Simulation summary

compound & space group & theory & result \\
\hline
monoclinic C2GePb3 & Pm & PET-OMat-S (machine-learned potential) & volume of the conventional unit cell 281.5 Å³; number of atoms in the cell 12; volume per atom 23.46 Å³ \\
β-Br2Sr & - & vdW-DF2 & unit cell volume (Z = 4) 430.7 Å³; volume per atom 35.89 Å³ \\
trigonal Ge2Hf7O18 & P321 & HSE & unit cell volume (Z = 1) 314.0 Å³ \\
tetragonal double perovskite O6Sr2WZn & - & PET-OMat-S+D3(BJ) (machine-learned potential) & volume of the conventional unit cell 255.5 Å³; number of formula units Z 2; volume per atom 12.78 Å³ \\
CsCoF4 & I4/mcm & r2SCAN+U & cell volume (Z = 20) 2039 Å³; volume per atom 16.99 Å³ \\
rhombohedral HgIn & R-3m & LDA & volume of the unit cell (hexagonal axes) 142.9 Å³; number of formula units Z 3 \\
monoclinic AgCrSeTe & Cm & LDA & unit cell volume 173.0 Å³; number of atoms in the cell 8 \\
LaMg5Pt2 & Immm & r²SCAN & conventional cell volume (16 atoms) 348.6 Å³ \\